Q: What does DFT-HSE06 give for the LiMnF4(001) surface (P21/c) (thickness t = 13.1 Å)?
A: The maximum local spin moment is 3.453 μ_B.

Q: What does r2SCAN+U, scaled to measurement give for SrCa(SO4)2 (Pmmn)?
A: The E_em(Mn²⁺) from r²SCAN+U is 2.56 eV.

Task: estimate the DFT-r2SCAN result for TaRuSb (F-43m) (for T = 300 K).
Answer: frequency below which phonons contribute 50% of κ_L 76 1/cm and frequency below which phonons contribute 90% of κ_L 155 1/cm

Q: What does DFT-r2SCAN give for Mg2Pd3In3 (P63/mcm)?
A: The formation energy from the elements is -0.6 eV atom⁻¹.

Q: What does DFT-r2SCAN give for Cu2ZrRuO6 (P21)?
A: The formation energy from the elements is -1.7 eV atom⁻¹.

Task: estimate the DFT-HSE06 result for Rb2HfCl2I4 (C2/m) ([100] axis strained by +1%, remaining dimensions unchanged).
Answer: mean distance to the closest neighbouring atom 2.875 Å, shortest center-to-vertex distance in the Cl coordination polyhedron 2.426 Å and d_max from Cl to its first coordination shell 2.426 Å

Q: What does DFT-PBEsol give for Ca3VN3 (Cmcm)?
A: The lowest zone-center optical phonon frequency (negative if imaginary) is 65.01 1/cm, the mean κ_lat (T = 300 K) is 8.148 W m⁻¹ K⁻¹ and the mean phonon thermal conductivity κ_ph at room temperature, excluding phonon-isotope scattering is 8.227 W m⁻¹ K⁻¹.

Q: What does r2SCAN with HSE06 band edges give for a N_S center in CuIn2PS2 (I-4m2) (at the chemical potential limit most favorable to the defect) (remark: further charges may be stable)?
A: The E_form (E_F at midgap) is 2.91 eV.

Q: What does DFT-r2SCAN give for Ta3Mo2Au (P4/mmm)?
A: The mean Bader charge on tantalum atoms is 0.81 e, the mean Bader charge on molybdenum atoms is -0.54 e and the mean Bader charge on gold atoms is -1.34 e.

Q: What does DFT-r2SCAN give for AgVMoTeO8 (P-1)?
A: The elastic shear modulus is 13 GPa and the Young modulus is 34 GPa.

Task: estimate the DFT-r2SCAN result for Mg2Ni12P7 (P-3).
Answer: N(E_F) 0.67 per eV per atom

Task: estimate the r2SCAN+rVV10 with HSE06 band edges result for ZrSeS on PtTeS (remark: this method failed a lab check: barrier for holes).
Answer: VBO (PtTeS relative to ZrSeS) -0.225 eV

Q: What does DFT-r2SCAN give for a V_Mg (q = 0) center in MgO (under magnesium-rich conditions)?
A: The E_f is 9.2 eV.

Task: estimate the DFT-PBEsol result for MgPbS2 (C2/m).
Answer: ε_s 52

Q: What does DFT-r2SCAN give for ZrNiRhIr (Pmmm)?
A: The zirconium site moment is -0.05 μ_B, the nickel site moment is 0.39 μ_B, the rhodium site moment is 0.20 μ_B and the iridium site moment is 0.13 μ_B.

Task: estimate the DFT-r2SCAN result for B5AlP5As (P3m1).
Answer: cell length a 3.311 Å, length of lattice vector c 16.80 Å, crystal density 3.236 g/cm3, mean distance to the closest neighbouring atom 2.012 Å, shortest center-to-vertex distance in the Al coordination polyhedron 2.209 Å and d_max from Al to its first coordination shell 2.375 Å

Q: What does r2SCAN+U give for Ba2MnTaO6 (Pnma)?
A: The energy above hull (E_hull) is 3 meV/atom, the crystal density is 7.49 g/cm3 and the DFT+SOC formation energy is -3.073 eV atom⁻¹.

Task: estimate the DFT-HSE06 result for EuCu3Mn4O12 (Im-3).
Answer: largest sphere-integrated Eu moment magnitude 5.96 μ_B, largest sphere-integrated Mn moment magnitude 2.91 μ_B and largest sphere-integrated Cu moment magnitude 0.73 μ_B

Task: estimate the DFT-r2SCAN result for zircon-type EuCrO4 (for T = 300 K).
Answer: intragranular κ_lat along the a axis (grain size 100 nm) 3.8 W m⁻¹ K⁻¹, κ_L ∥ b (within one 100 nm grain) 3.8 W m⁻¹ K⁻¹ and lattice thermal conductivity along the c axis within a single 100 nm grain 4.4 W m⁻¹ K⁻¹

Task: estimate the r2SCAN+U+rVV10 result for Ag2CoCl4 (I-42m).
Answer: effective valence band density of states (300 K) 1.5e+20 cm⁻³, energy separation to the next valence band of the same spin 0.04 eV and energy separation between the spin-up and spin-down valence-band maxima 0.04 eV

Q: What does DFT-HSE06 give for CuAs2O6 (P42/mnm)?
A: The calculated minimum direct band gap is 2.34 eV.

Q: What does DFT-r2SCAN give for YZr3N4 (R-3m)?
A: The elastic shear modulus is 153 GPa and the Young modulus is 379 GPa.

Task: estimate the DFT-HSE06 result for TiAu2 (P6/mmm) (remark: doubtful: it includes the strain energy of another functional's geometry).
Answer: formation energy from the elements -0.3 eV atom⁻¹

Q: What does r2SCAN+rVV10 give for TcSbO2F8 (P21/c)?
A: The Sb NQCC (absolute value) is 247 MHz and the frequency of the uppermost Sb NQR line is 74.0 MHz.

Q: What does DFT-r2SCAN give for La2Pd4AuGa3 (P-4m2)?
A: The 400–700 nm absorption cross section per volume of a sphere in water in the small-particle limit is 24 μm²/μm³ and the 700–1350 nm absorption cross section per volume of a sphere in water in the small-particle limit is 5.4 μm²/μm³.

Task: estimate the DFT-r2SCAN result for Sc3Ta2NbC6 (C2/m).
Answer: B_0 241 GPa

Task: estimate the DFT-HSE06 result for CaZnSiGeN4 (I-4).
Answer: cell length a 4.863 Å, length of lattice vector c 8.042 Å, crystal density 4.579 g/cm3, mean distance to the closest neighbouring atom 1.886 Å, shortest center-to-vertex distance in the Zn coordination polyhedron 2.157 Å and d_max from Zn to its first coordination shell 2.157 Å

Q: What does r2SCAN+U give for double perovskite Sr2CoTeO6?
A: The net magnetization is 0.0 μB/atom.

Q: What does r2SCAN+rVV10 give for Pm-3m BaMoO3(111) on P63/mmc MoSe2(0001)?
A: The shortest nearest-neighbor distance across the interface is 2.55 Å and the interfacial dipole shift is -0.372 eV.

Task: estimate the r2SCAN+SOC result for BaSrCaWO6 (F-43m).
Answer: E_g (r2SCAN+SOC) 3.25 eV

Task: estimate the DFT-r2SCAN result for LaSc5In3 (P-62m).
Answer: indium 5s occupation number per atom 1.2, centroid of the occupied In 5s PDOS (E_F = 0) -5.76 eV, indium 5p occupation number per atom 2.8 and centroid of the occupied In 5p PDOS (E_F = 0) -1.77 eV

Task: estimate the DFT-HSE06 result for MoCoPt6 (P4/mmm) (remark: not the ground state; doubtful: it includes the strain energy of another functional's geometry).
Answer: formation energy from the elements -0.3 eV atom⁻¹